First-principles data

Calculations on CaSnN2O8 (space group C2/m) with DFT (PBEsol) yield a unit cell volume (24 atoms) of 268.2 Å³. With DFT (PBEsol), we obtain for WAu2Ni2 (space group C2/m) a unit cell volume (10 atoms) of 139.7 Å³.